First-principles data

According to r²SCAN+rVV10, CsBiBr4 [P21/c] has a mean Cs Bader volume of 40.6 Å3, a mean Bi Bader volume of 22.3 Å3 and a mean Br Bader volume of 41.2 Å3.
At the r²SCAN+rVV10 level, AgPaI6 [C2/m] shows a mean Ag Bader volume of 20.9 Å3, a mean Pa Bader volume of 20.8 Å3 and a mean I Bader volume of 46.0 Å3.
According to r²SCAN, Rb2UO2F4 [C2/m] has a mean Rb Bader volume of 25.3 Å3, a mean U Bader volume of 14.7 Å3, a mean O Bader volume of 16.9 Å3 and a mean F Bader volume of 16.0 Å3.
At the r²SCAN level, CeAuPb [P63/mmc] shows a mean Ce Bader volume of 23.0 Å3, a mean Au Bader volume of 27.9 Å3 and a mean Pb Bader volume of 29.3 Å3.